compound, space group, method, result
cubic InP(110) grown on tetragonal CuInSe2(110), -, r²SCAN+rVV10 with HSE06 band edges, E_v(InP) - E_v(CuInSe2) -0.18 eV
Y3MgCo8, R3m, r²SCAN, worst-axis ρ_0λ 25.5 ×10⁻¹⁶ Ω m²; spin polarisation of the current 44 %
Ag5BiTe4, Pmmn, r²SCAN+rVV10, Ag 4d orbital occupancy per atom 9.9; Ag 4d-band center vs. VBM (occupied states) -4.52 eV; Bi 6s orbital occupancy per atom 2.0; Bi 6s-band center vs. VBM (occupied states) -11.15 eV; Bi 6p orbital occupancy per atom 2.6; Te 5s orbital occupancy per atom 1.9
CuAlO(AsO4), P21/c, r²SCAN, Cu RMS displacement per axis at 298 K 0.086 Å; Al RMS displacement per axis at 298 K 0.075 Å; As RMS displacement per axis at 298 K 0.074 Å; O RMS displacement per axis at 298 K 0.096 Å